When Fe2TiO5 (pseudobrookite, Cmcm) is measured, the formation enthalpy is -1753.5 kJ/mol (298 K). With r2SCAN+U, we obtain for Fe2TiO5 (ferric titanate) (space group Cmc21) an energy of formation of -2.28 eV/atom.